| compound | space group | functional | remark | result | lab value |
|---|---|---|---|---|---|
| Sc<sub>6</sub>PdIn<sub>2</sub> | P-62m | DFT-r2SCAN | - | energy above hull (E<sub>hull</sub>) 20 meV per atom; atomisation energy per atom 4.19 eV atom⁻¹; DOS at the Fermi level 0.67 per eV per atom; band value of the electronic specific heat coefficient 14.13 mJ/(mol K²); ρ 4.91 g/cm³ | - |
| Ba<sub>2</sub>CaMg | P4mm | DFT-r2SCAN | - | energy above hull (E<sub>hull</sub>) 30 meV per atom; atomisation energy per atom 1.99 eV atom⁻¹; DOS at the Fermi level 0.73 per eV per atom; band value of the electronic specific heat coefficient 6.84 mJ/(mol K²); ρ 2.89 g/cm³ | - |
| GaSnBi<sub>2</sub> | P4/mmm | r²SCAN+rVV10 | - | energy above hull (E<sub>hull</sub>) 218 meV per atom; atomisation energy per atom 2.68 eV atom⁻¹; DOS at the Fermi level 0.52 per eV per atom; band value of the electronic specific heat coefficient 4.92 mJ/(mol K²); ρ 9.13 g/cm³; formation enthalpy with spin-orbit coupling 0.227 eV atom⁻¹ | - |
| Sr<sub>4</sub>Cu<sub>2</sub>Zn<sub>3</sub> | C2/m | DFT-r2SCAN | - | energy above hull (E<sub>hull</sub>) 61 meV per atom; atomisation energy per atom 2.26 eV atom⁻¹; DOS at the Fermi level 0.55 per eV per atom; band value of the electronic specific heat coefficient 11.70 mJ/(mol K²); ρ 4.56 g/cm³ | - |
| manganese aluminum germanide (MnAlGe) | Pnma | DFT-r2SCAN | - | energy above hull (E<sub>hull</sub>) 136 meV per atom; atomisation energy per atom 3.65 eV atom⁻¹; DOS at the Fermi level 0.37 per eV per atom; band value of the electronic specific heat coefficient 2.64 mJ/(mol K²); ρ 5.91 g/cm³ | MnAlGe (tetragonal, P4/nmm): density 5.65 g/cm³ |
| La<sub>3</sub>MgC<sub>4</sub> | C2/m | DFT-r2SCAN | - | energy above hull (E<sub>hull</sub>) 116 meV per atom; atomisation energy per atom 5.67 eV atom⁻¹; DOS at the Fermi level 0.50 per eV per atom; band value of the electronic specific heat coefficient 9.36 mJ/(mol K²); ρ 5.68 g/cm³ | - |
| ZnAuTe2 | I-42d | r²SCAN+rVV10 | - | energy above hull (E<sub>hull</sub>) 132 meV per atom; atomisation energy per atom 2.80 eV atom⁻¹; DOS at the Fermi level 0.66 per eV per atom; band value of the electronic specific heat coefficient 6.20 mJ/(mol K²); ρ 7.48 g/cm³; formation enthalpy with spin-orbit coupling -0.175 eV atom⁻¹ | - |
| pyrite-type cobalt diselenide (CoSe2) | - | DFT-r2SCAN | - | energy above hull (E<sub>hull</sub>) 10 meV per atom; atomisation energy per atom 3.59 eV atom⁻¹; DOS at the Fermi level 0.26 per eV per atom; band value of the electronic specific heat coefficient 1.86 mJ/(mol K²); ρ 7.07 g/cm³ | Sommerfeld coefficient 18 mJ/(mol K²) (pyrite, single crystal), density 7.1618 g/cm³ (300 K) |
| ErAuSn | P63mc | DFT-r2SCAN | 4f levels left out | energy above hull (E<sub>hull</sub>) 70 meV per atom; DOS at the Fermi level 0.11 per eV per atom; band value of the electronic specific heat coefficient 0.81 mJ/(mol K²); ρ 11.61 g/cm³; formation enthalpy with spin-orbit coupling -0.893 eV atom⁻¹ | - |
| Y<sub>5</sub>AgAl<sub>4</sub> | P4/mmm | DFT-r2SCAN | - | energy above hull (E<sub>hull</sub>) 33 meV per atom; atomisation energy per atom 4.20 eV atom⁻¹; DOS at the Fermi level 0.52 per eV per atom; band value of the electronic specific heat coefficient 12.4 mJ/(mol K²); ρ 4.66 g/cm³ | - |
| Sr<sub>2</sub>Rh<sub>4</sub>Sb<sub>3</sub> | Cmce | DFT-r2SCAN | - | energy above hull (E<sub>hull</sub>) 71 meV per atom; atomisation energy per atom 4.33 eV atom⁻¹; DOS at the Fermi level 0.62 per eV per atom; band value of the electronic specific heat coefficient 13.23 mJ/(mol K²); ρ 8.49 g/cm³; formation enthalpy with spin-orbit coupling -0.662 eV atom⁻¹ | - |
| La<sub>2</sub>FePdN | P4/mmm | DFT-r2SCAN | - | energy above hull (E<sub>hull</sub>) 101 meV per atom; atomisation energy per atom 5.13 eV atom⁻¹; DOS at the Fermi level 0.66 per eV per atom; band value of the electronic specific heat coefficient 7.80 mJ/(mol K²); ρ 7.44 g/cm³ | - |
| Ti2Nb3Sn2 | C2/m | DFT-r2SCAN | - | energy above hull (E<sub>hull</sub>) 65 meV per atom; atomisation energy per atom 5.27 eV atom⁻¹; DOS at the Fermi level 0.77 per eV per atom; band value of the electronic specific heat coefficient 12.67 mJ/(mol K²); ρ 7.79 g/cm³; formation enthalpy with spin-orbit coupling -0.246 eV atom⁻¹ | - |
| SrAu<sub>5</sub>Zn | I-4m2 | DFT-r2SCAN | - | energy above hull (E<sub>hull</sub>) 16 meV per atom; atomisation energy per atom 3.36 eV atom⁻¹; DOS at the Fermi level 0.32 per eV per atom; band value of the electronic specific heat coefficient 5.32 mJ/(mol K²); ρ 13.74 g/cm³; formation enthalpy with spin-orbit coupling -0.451 eV atom⁻¹ | - |
| Ce<sub>2</sub>HoYN<sub>4</sub> | P2/m | DFT-r2SCAN | - | energy above hull (E<sub>hull</sub>) 19 meV per atom; DOS at the Fermi level 0.50 per eV per atom; band value of the electronic specific heat coefficient 9.52 mJ/(mol K²); ρ 7.95 g/cm³; net magnetisation (Ho-4f moments not included) 0.00 μB per formula unit | - |
| La2CoAg | Amm2 | DFT-r2SCAN | - | energy above hull (E<sub>hull</sub>) 126 meV per atom; atomisation energy per atom 3.91 eV atom⁻¹; DOS at the Fermi level 0.67 per eV per atom; band value of the electronic specific heat coefficient 6.28 mJ/(mol K²); ρ 7.06 g/cm³ | - |
| SrCu4Zn9 | I4/mcm | DFT-r2SCAN | - | energy above hull (E<sub>hull</sub>) 0.0 meV per atom; atomisation energy per atom 2.38 eV atom⁻¹; DOS at the Fermi level 0.41 per eV per atom; band value of the electronic specific heat coefficient 13.6 mJ/(mol K²); ρ 7.32 g/cm³ | - |
| La<sub>2</sub>Au<sub>4</sub>ZnSi<sub>3</sub> | P-4m2 | DFT-r2SCAN | - | energy above hull (E<sub>hull</sub>) 0.0 meV per atom; atomisation energy per atom 4.40 eV atom⁻¹; DOS at the Fermi level 0.36 per eV per atom; band value of the electronic specific heat coefficient 8.5 mJ/(mol K²); ρ 10.2 g/cm³; formation enthalpy with spin-orbit coupling -0.730 eV atom⁻¹ | - |
| Sr<sub>2</sub>Cu<sub>4</sub>GaSn<sub>3</sub> | P-4m2 | DFT-r2SCAN | - | energy above hull (E<sub>hull</sub>) 42 meV per atom; atomisation energy per atom 3.52 eV atom⁻¹; DOS at the Fermi level 0.41 per eV per atom; band value of the electronic specific heat coefficient 9.7 mJ/(mol K²); ρ 6.69 g/cm³; formation enthalpy with spin-orbit coupling -0.345 eV atom⁻¹ | - |
| Nb<sub>12</sub>WAl<sub>3</sub> | Pmmm | DFT-r2SCAN | - | energy above hull (E<sub>hull</sub>) 12 meV per atom; atomisation energy per atom 6.19 eV atom⁻¹; DOS at the Fermi level 0.95 per eV per atom; band value of the electronic specific heat coefficient 36.0 mJ/(mol K²); ρ 8.19 g/cm³; formation enthalpy with spin-orbit coupling -0.191 eV atom⁻¹ | - |
| Nb<sub>7</sub>Zn<sub>6</sub> | R-3m | DFT-r2SCAN | - | energy above hull (E<sub>hull</sub>) 45 meV per atom; atomisation energy per atom 4.27 eV atom⁻¹; DOS at the Fermi level 0.39 per eV per atom; band value of the electronic specific heat coefficient 12.1 mJ/(mol K²); ρ 8.35 g/cm³ | - |
| Ag<sub>3</sub>Sn<sub>4</sub>Se<sub>8</sub> | C2/m | r²SCAN+rVV10 | - | energy above hull (E<sub>hull</sub>) 39 meV per atom; atomisation energy per atom 3.33 eV atom⁻¹; DOS at the Fermi level 0.33 per eV per atom; band value of the electronic specific heat coefficient 11.9 mJ/(mol K²); ρ 6.61 g/cm³; formation enthalpy with spin-orbit coupling -0.329 eV atom⁻¹ | - |
| CuTa<sub>2</sub>Se<sub>6</sub> | C2/m | r²SCAN+rVV10 | - | energy above hull (E<sub>hull</sub>) 62 meV per atom; atomisation energy per atom 4.78 eV atom⁻¹; DOS at the Fermi level 0.45 per eV per atom; band value of the electronic specific heat coefficient 9.63 mJ/(mol K²); ρ 7.46 g/cm³; formation enthalpy with spin-orbit coupling -0.667 eV atom⁻¹ | - |
| HgMn4PaS8 | R3m | DFT-r2SCAN | - | energy above hull (E<sub>hull</sub>) 33 meV per atom; atomisation energy per atom 4.19 eV atom⁻¹; DOS at the Fermi level 0.30 per eV per atom; band value of the electronic specific heat coefficient 9.8 mJ/(mol K²); ρ 5.02 g/cm³; formation enthalpy with spin-orbit coupling -1.094 eV atom⁻¹ | - |